| Compound | Space group | Case | Method | Result | measured |
|---|---|---|---|---|---|
| CoIn | P6/mmm, no. 191 | - | DFT (r2SCAN) | mass density 8.13 g/cm^3; crystal binding energy relative to isolated atoms 3.55 eV atom⁻¹; total DOS at the Fermi energy 0.526 per eV per atom | - |
| Pt<sub>7</sub>ZnSi | Amm2, no. 38 | - | DFT (r2SCAN) | mass density 17.76 g/cm^3; crystal binding energy relative to isolated atoms 5.52 eV atom⁻¹; total DOS at the Fermi energy 0.63 per eV per atom | - |
| UNi<sub>2</sub>Ge<sub>2</sub> | I4/mmm, no. 139 | - | DFT (PBEsol) | mass density 10.81 g/cm^3; total DOS at the Fermi energy 1.72 per eV per atom | - |
| Hf3Ga2 | Cmmm | - | DFT (r2SCAN) | mass density 11.60 g/cm^3; energy above the convex hull of competing phases 167 meV per atom; crystal binding energy relative to isolated atoms 5.32 eV atom⁻¹; total DOS at the Fermi energy 0.87 per eV per atom | - |
| Co<sub>3</sub>H<sub>2</sub> | I4/mmm, no. 139 | - | DFT (PBE) | mass density 7.81 g/cm^3; energy above the convex hull of competing phases 120 meV per atom; crystal binding energy relative to isolated atoms 3.80 eV atom⁻¹; total DOS at the Fermi energy 0.68 per eV per atom | - |
| Cs<sub>2</sub>NiSe<sub>2</sub> | P-1, no. 2 | - | r²SCAN+rVV10 | mass density 4.81 g/cm^3; crystal binding energy relative to isolated atoms 3.34 eV atom⁻¹ | - |
| NiPo2 | P-3m1 | - | DFT (r2SCAN) | mass density 10.17 g/cm^3; energy above the convex hull of competing phases -43 meV per atom; crystal binding energy relative to isolated atoms 3.08 eV atom⁻¹; total DOS at the Fermi energy 0.57 per eV per atom | - |
| SrLu<sub>2</sub>Se<sub>4</sub> | Pnma, no. 62 | - | r²SCAN+rVV10 | mass density 6.80 g/cm^3; energy above the convex hull of competing phases -36 meV per atom; crystal binding energy relative to isolated atoms 5.35 eV atom⁻¹ | density 6.74 g/cm³ (CaFe2O4 type, X-ray density) |
| Li<sub>5</sub>Pt<sub>3</sub>Sb<sub>3</sub> | P6<sub>3</sub>/mmc, no. 194 | - | DFT (r2SCAN) | mass density 8.42 g/cm^3; energy above the convex hull of competing phases 12 meV per atom; crystal binding energy relative to isolated atoms 3.67 eV atom⁻¹; total DOS at the Fermi energy 0.22 per eV per atom | - |
| CeHfCo6B4 | P6/mmm | no spin | DFT (r2SCAN) | mass density 9.46 g/cm^3; crystal binding energy relative to isolated atoms 5.68 eV atom⁻¹; total DOS at the Fermi energy 0.344 per eV per atom | - |
| chalcopyrite silver gallium ditelluride | - | - | DFT (PBEsol) | mass density 6.022 g/cm^3; ⟨d<sub>NN</sub>⟩ 2.663 Å; cell length a 6.271 Å; c lattice constant 12.14 Å | density 6.08 g/cm³ (chalcopyrite, 298 K), a = 6.301, c = 11.96 Å (chalcopyrite, 298 K) |
| KNa<sub>2</sub>Zn<sub>3</sub>P<sub>3</sub> | P6<sub>3</sub>/mmc, no. 194 | - | DFT (r2SCAN) | mass density 3.25 g/cm^3; energy above the convex hull of competing phases 0 meV per atom; crystal binding energy relative to isolated atoms 2.52 eV atom⁻¹ | - |
| Ti<sub>2</sub>CuH<sub>3</sub> | I4/mmm, no. 139 | - | DFT (r2SCAN) | mass density 5.07 g/cm^3; energy above the convex hull of competing phases 224 meV per atom; crystal binding energy relative to isolated atoms 3.59 eV atom⁻¹; total DOS at the Fermi energy 0.28 per eV per atom | - |
| ScCd3 | Pm-3m | - | DFT (r2SCAN) | mass density 7.42 g/cm^3; crystal binding energy relative to isolated atoms 2.03 eV atom⁻¹; total DOS at the Fermi energy 0.88 per eV per atom | - |
| TbPd4Au3 | I4/mmm | - | DFT (r2SCAN) | mass density 14.37 g/cm^3; energy above the convex hull of competing phases 20 meV per atom; total DOS at the Fermi energy 0.35 per eV per atom | - |
| (NO<sub>2</sub>)BrF<sub>6</sub> (nitronium hexafluorobromate) | R-3, no. 148 | - | PBE+D3 | mass density 2.72 g/cm^3 | - |
| EuGa<sub>2</sub>O<sub>4</sub> | C222<sub>1</sub>, no. 20 | - | r²SCAN+rVV10 | mass density 5.81 g/cm^3; energy above the convex hull of competing phases 78 meV per atom; crystal binding energy relative to isolated atoms 5.23 eV atom⁻¹; total DOS at the Fermi energy 0.35 per eV per atom | - |
| Ca<sub>5</sub>P<sub>8</sub> | C2/m, no. 12 | - | r²SCAN+rVV10 | mass density 2.57 g/cm^3; crystal binding energy relative to isolated atoms 4.11 eV atom⁻¹ | - |
| TaVNi<sub>2</sub>Sn<sub>2</sub> | P6<sub>3</sub>/mmc, no. 194 | - | DFT (r2SCAN) | mass density 10.42 g/cm^3; crystal binding energy relative to isolated atoms 4.89 eV atom⁻¹; total DOS at the Fermi energy 0.50 per eV per atom | - |
| FeOsO<sub>4</sub> | P2/c, no. 13 | - | r²SCAN+U | mass density 8.16 g/cm^3 | - |
| SrNi2Si | P63/mmc | - | DFT (r2SCAN) | mass density 5.29 g/cm^3; energy above the convex hull of competing phases 13 meV per atom; crystal binding energy relative to isolated atoms 4.44 eV atom⁻¹; total DOS at the Fermi energy 0.53 per eV per atom | - |
| TlCu4Br5 | P3m1 | - | r²SCAN+rVV10 | mass density 5.83 g/cm^3; crystal binding energy relative to isolated atoms 3.04 eV atom⁻¹ | - |
| Sc4Zr2Ru2Al | Immm | - | DFT (r2SCAN) | mass density 5.27 g/cm^3; energy above the convex hull of competing phases 96 meV per atom; crystal binding energy relative to isolated atoms 5.23 eV atom⁻¹; total DOS at the Fermi energy 1.04 per eV per atom | - |
| Sr<sub>2</sub>TaTcO<sub>6</sub> | Fm-3m, no. 225 | - | DFT (PBEsol) | mass density 7.25 g/cm^3; total DOS at the Fermi energy 0.14 per eV per atom | - |
| CsAgSc<sub>2</sub>S<sub>4</sub> | R-3m, no. 166 | - | r²SCAN+rVV10 | mass density 4.29 g/cm^3; energy above the convex hull of competing phases 53 meV per atom; crystal binding energy relative to isolated atoms 4.79 eV atom⁻¹ | - |
| La<sub>2</sub>MgZn<sub>2</sub> | P4/mbm, no. 127 | spin-paired calculation | DFT (r2SCAN) | mass density 5.33 g/cm^3; crystal binding energy relative to isolated atoms 2.76 eV atom⁻¹; total DOS at the Fermi energy 1.20 per eV per atom | - |
| Mg<sub>2</sub>RuH<sub>6</sub> | P-3, no. 147 | - | DFT (r2SCAN) | mass density 2.64 g/cm^3; energy above the convex hull of competing phases 108 meV per atom; crystal binding energy relative to isolated atoms 2.93 eV atom⁻¹ | - |
| ScTc | Pm-3m, no. 221 | - | DFT (r2SCAN) | mass density 6.92 g/cm^3; crystal binding energy relative to isolated atoms 5.16 eV atom⁻¹; total DOS at the Fermi energy 1.276 per eV per atom | - |
| PbScSnF<sub>7</sub> | P4/nmm, no. 129 | - | r²SCAN+rVV10 | mass density 5.31 g/cm^3; energy above the convex hull of competing phases 109 meV per atom; crystal binding energy relative to isolated atoms 4.82 eV atom⁻¹ | - |
| LuMn4GeP | Pmn21 | - | DFT (r2SCAN) | mass density 7.76 g/cm^3; energy above the convex hull of competing phases 42 meV per atom; crystal binding energy relative to isolated atoms 4.06 eV atom⁻¹; total DOS at the Fermi energy 0.55 per eV per atom | - |
| LiF | Pm-3n | no spin | DFT (PBE) | mass density 1.69 g/cm^3; crystal binding energy relative to isolated atoms 4.31 eV atom⁻¹ | LiF (Fm-3m): density 2.646 g/cm³ (single crystal, extrapolated to 0 K); LiF (NaCl structure, Fm-3m): cohesive energy 4.26 eV per atom |
| MnAlSb<sub>2</sub>O<sub>6</sub> | P-1, no. 2 | - | r²SCAN+rVV10 | mass density 4.89 g/cm^3 | - |